Computed values

Crystal & Space group & System & Method & Remark & Result & measured \\
\hline
Co₂Ba₇O₁₀ & I4/mmm, tetragonal & - & r2SCAN meta-GGA & - & E_f -2.41 eV/atom & - \\
filled skutterudite Os₄BaAs₁₂ & - & - & r2SCAN meta-GGA & - & theoretical band gap 0.00 eV & - \\
Ir₃Mg₂Ge & P6₃/mmc, hexagonal & - & linear response in PBEsol & - & electron-phonon mass enhancement parameter λ 1.53 & - \\
ZnMgO₂ & I-42d, tetragonal & +0.5% (100) biaxial strain & GGA-PBEsol & - & total (electronic + ionic) dielectric constant 7.4 & - \\
Cs2VF6 & Cmcm & - & r2SCAN+U & - & theoretical minimum direct band gap 1.46 eV & - \\
thallium monosulfide (TlS) & P-62m, hexagonal & - & r2SCAN+rVV10 & - & volumetric mass density 6.81 g/cm^3; energy above the convex hull of competing phases 58 meV/atom; E_coh 2.99 eV/atom & TlS (tetragonal, I4/mcm): density 7.62 g/cm³ \\
Al₇Mo₆ & R-3m, rhombohedral & - & EAM (force field) & doubtful: it relaxed to a cell whose proportions differ from the given one's by over 8% & softest optical mode frequency at q = 0 (negative if unstable) 87.37 1/cm & - \\
Na3Nb3O6(BO3)2 & P-62m & - & r2SCAN meta-GGA & - & volumetric mass density 3.68 g/cm^3; energy above the convex hull of competing phases 57 meV/atom; E_coh 6.10 eV/atom & - \\